crystal & space group & case & theory & mean electron mass [m_e] \\
\hline
AgPu(PO4)2 & P-1 & - & r2SCAN & 17.00 \\
SrCu$_{2}$S$_{2}$ & I4/mmm & - & r2SCAN & 0.40 \\
K$_{2}$TlPO$_{4}$ & Imm2 & +1.5% isotropic strain within the (001) plane & HSE06 & 0.92 \\
C$_{10}$H$_{16}$N$_{2}$O$_{2}$ & P$\bar{1}$ & under 1 GPa pressure & rVV10 & 2.20 \\
ordered Ba$_{0.5}$Ca$_{0.5}$As & P$\bar{6}$2m & - & r2SCAN+rVV10 & 0.29 \\
Tl$_{3}$TeCl & C2/m & - & r2SCAN+rVV10 & 0.35 \\
Ba$_{3}$Sn$_{2}$O$_{7}$ & Cmmm & - & PBEsol & 0.30 \\
CsTl$_{2}$U$_{3}$S$_{8}$ & Cm & - & r2SCAN+rVV10 & 2.60 \\
Rb$_{3}$SiF$_{7}$ & P4/mbm & - & r2SCAN & 0.50 \\
EuSiF$_{6}$ & R$\bar{3}$m & - & r2SCAN & 0.50 \\
CaSO$_{2}$ & Aea2 & - & HSE06 & 2.20 \\
Ba$_{3}$Sc$_{2}$Ge$_{4}$O$_{14}$ & C2 & - & r2SCAN & 0.48 \\
aluminum chloride & R$\bar{3}$ & - & r2SCAN+rVV10 & 1.21 \\
Na$_{2}$Bi(AsO$_{4}$)(CO$_{3}$) & P2$_{1}$/m & - & r2SCAN & 1.00 \\
C$_{12}$H$_{23}$PSe & P$\bar{1}$ & - & r2SCAN+rVV10 & 1.90 \\
VN2F4 & P2/m & - & r2SCAN+U+rVV10 & 40.00 \\